Simulation summary

Pb4CoMn3Y2 (space group P-4m2)
functional: r²SCAN
remark: not the ground state; doubtful: two programs disagree under PBEsol
N(E) within ~0.2 eV of EF: 0.456 states/eV per atom
spin polarization near EF: -44.66 %

In2AuPd2 (space group P3m1)
functional: SCAN
N(E) within ~0.2 eV of EF: 0.373 states/eV per atom

ZrTiPbN2 (space group Cmcm), on the lattice of ZrTiPbO2
functional: HSE06
N(E) within ~0.2 eV of EF: 0.258 states/eV per atom

Ag5Pt3 (space group Cmmm)
functional: HSE06
remark: doubtful
N(E) within ~0.2 eV of EF: 0.320 states/eV per atom

La3AuAg3 (space group Imm2), (100) surface, 9.3 Å film
functional: HSE06
N(E) within ~0.2 eV of EF: 0.603 states/eV per atom

Zn6CuMn (space group P4/mmm), +2% biaxial strain in the (001) plane
functional: OFR2
N(E) within ~0.2 eV of EF: 0.316 states/eV per atom
spin polarization near EF: -20.14 %
maximum site-projected spin moment: 3.181 μB

Sn7In2 (space group P-31m), (10-10) surface plane, 9.9 Å film
functional: PBEsol
remark: doubtful: the cells may differ in a second way, such as a distortion that only some of them made, so their differences needn't come from the stated change
N(E) within ~0.2 eV of EF: 0.463 states/eV per atom

Ti2RhSi2 (space group P4/mbm), (100) surface, 12.2 Å film
functional: LDA
N(E) within ~0.2 eV of EF: 0.612 states/eV per atom

AuY2Mg (space group P4/mmm), (1 1 0) surface plane, 10.4 Å film
functional: r²SCAN
N(E) within ~0.2 eV of EF: 0.830 states/eV per atom

Ag3Au2Sc2 (space group C2/m), on the lattice of Sc2Au2Zn3
functional: r²SCAN
N(E) within ~0.2 eV of EF: 0.660 states/eV per atom

NiIrWV (space group Pmmm)
functional: WC
N(E) within ~0.2 eV of EF: 0.599 states/eV per atom
⟨vF⟩: 4.650 10⁵ m/s

Al5CuCo4 (space group R-3m), +3% biaxial strain in the (0001) plane
functional: r²SCAN
N(E) within ~0.2 eV of EF: 0.611 states/eV per atom
E_strain: 25.83 meV per atom
mean in-plane stress σ∥ (positive = tensile): 11.32 GPa